Simulation summary

LDA predicts that CsRbK4Br6 (space group No. 12) has a volume of the unit cell of 822.0 Å³, a number of formula units Z of 2 and a volume per atom of 34.25 Å³.

PET-OMat-S (machine-learned potential) gives Rb2CsKAg4S4 (space group No. 12) a unit-cell volume of 678.7 Å³ and a number of formula units Z of 2.

GGA-PBEsol gives NaHf2N3 (space group No. 164) a volume of the conventional unit cell of 75.09 Å³ and a number of atoms in the cell of 6.

r²SCAN+SOC predicts that Ru2IrCuAl2 (space group No. 22) has a unit cell volume of 340.6 Å³ and a number of atoms in the cell of 24.

PET-MAD-S 1.6 (machine-learned potential) gives Lu2In3Ga3N8 (space group P3m1) a volume of the unit cell of 227.2 Å³ and a number of atoms in the cell of 16.

r²SCAN+rVV10 predicts that RhBr2Cl (space group No. 70) has a unit cell volume (64 atoms) of 1572 Å³.

AM05 gives SrCaZn (space group No. 129) a unit-cell volume of 203.2 Å³ and a number of atoms in the cell of 6.

HSE gives BaMgCu2 (space group R3m) a unit cell volume (hexagonal axes, Z = 3) of 312.2 Å³ and a volume per atom of 26.02 Å³.

r²SCAN+rVV10 predicts that Cs2AgFeBr6 (space group No. 225) has a unit cell volume of 1228 Å³ and a number of atoms in the cell of 40.

r²SCAN predicts that Ba2Ge2HF (space group No. 160) has a cell volume (hexagonal axes) of 432.4 Å³, a number of atoms in the cell of 18 and a volume per atom of 24.02 Å³.

r²SCAN predicts that Ba2NiIrO6 (space group P63mc) has a unit cell volume (Z = 2) of 271.2 Å³.

r²SCAN+rVV10 gives B2NP (space group No. 187) a volume of the conventional unit cell of 52.69 Å³, a number of formula units Z of 1 and a volume per atom of 13.17 Å³.

PBE+D3+SOC gives BiSb (bismuth antimonide) (space group No. 160) a volume of the unit cell (hexagonal axes) of 202.3 Å³, a number of formula units Z of 3 and a volume per atom of 33.71 Å³.

r²SCAN+rVV10 predicts that PSF3 (thiophosphoryl fluoride) (space group No. 164) has a unit cell volume (Z = 2) of 207.2 Å³ and a volume per atom of 20.72 Å³.

GGA-PBEsol predicts that Ta3NbCN3 (space group No. 8) has a conventional cell volume of 208.4 Å³, a number of atoms in the cell of 16 and a volume per atom of 13.03 Å³.

HSE predicts that Ca9Mg2Si2Te7 (space group I4/mmm) has a cell volume of 1193 Å³, a number of atoms in the cell of 40 and a volume per atom of 29.82 Å³.

r²SCAN predicts that ZrTaC2 (space group No. 166) has a cell volume (hexagonal axes) of 143.8 Å³, a number of atoms in the cell of 12 and a volume per atom of 11.99 Å³.

r²SCAN+SOC gives Y3LuAl4 (space group No. 229) a unit-cell volume (16 atoms) of 365.8 Å³ and a volume per atom of 22.86 Å³.

r²SCAN gives Ir13Al12Si16 (space group No. 221) a unit-cell volume (41 atoms) of 616.2 Å³.

r²SCAN+rVV10 predicts that CdNbBr6 (space group No. 149) has a unit cell volume of 240.6 Å³, a number of formula units Z of 1 and a volume per atom of 30.08 Å³.

r²SCAN predicts that VWC2 (space group No. 160) has a volume of the unit cell (hexagonal axes) of 580.2 Å³ and a number of atoms in the cell of 60.

MACE-MPA-0 (machine-learned potential) gives Zr3Ti3Pb2 (space group No. 187) a volume of the conventional unit cell of 166.0 Å³ and a number of formula units Z of 1.

GGA-PBEsol gives Cr2AlNbSe6 (space group No. 146) a unit cell volume (hexagonal axes, 30 atoms) of 587.4 Å³.

GGA-PBE gives half-Heusler CePdBi a conventional cell volume (12 atoms) of 324.2 Å³.